According to PBE, tetragonal BaY₂Pb₂ (#139) has a magnetic moment of 0.0 μ_B/atom.

According to HSEsol, hexagonal K₃P (potassium phosphide) (#185) has a magnetic moment of 0.0 μ_B/atom.

According to r²SCAN, tetragonal Zr₂TiGeO₈ (#82) has a magnetic moment of 0.0 μ_B/atom.

According to r²SCAN+U, orthorhombic SrCdMn₂O₆ (#20) has a magnetic moment of 0.0 μ_B/atom.

At the r²SCAN+rVV10 level, monoclinic NOI (nitrosyl iodide) (#12) shows a magnetic moment of 0.0 μ_B/atom.

At the r²SCAN level, monoclinic PbBi₃O₈ (#5) shows a magnetic moment of 0.1 μ_B/atom.

At the r²SCAN level, monoclinic Nd₂Ge₂O₇ (neodymium pyrogermanate) (#14) (remark: 4f moments left out) shows a magnetic moment of 0.0 μ_B/atom.

According to r²SCAN, orthorhombic Sr₃Ga₂Sn₂ (#71) has a magnetic moment of 0.0 μ_B/atom.

According to r²SCAN, orthorhombic Y₂Pt (#62) has a magnetic moment of 0.0 μ_B/atom.

At the RPBE level, tetragonal IrPtAg₂ (#123) shows a magnetic moment of 0.2 μ_B/atom.

At the r²SCAN level, tetragonal ZrMoSb (#139) shows a magnetic moment of 0.0 μ_B/atom.

According to r²SCAN+U, orthorhombic LiVO(AsO₄) (lithium vanadyl arsenate) (#67) (remark: the magnetic order is undecided) has a magnetic moment of 0.1 μ_B/atom.

According to PBE, Li3SbNi2O6 (C2/m) (C2/m order with 67% unlike pairs) has a magnetic moment of 0.3 μ_B/atom.

According to r²SCAN, tetragonal TmPd₂Ge₂ (#139) (remark: 4f moments left out) has a magnetic moment of 0.0 μ_B/atom.

At the r²SCAN level, BaPbTc2O6 (Pmc21) shows a magnetic moment of 0.0 μ_B/atom.

At the r²SCAN level, rhombohedral Tl₂SrSb₂Se₅ (#160) shows a magnetic moment of 0.0 μ_B/atom.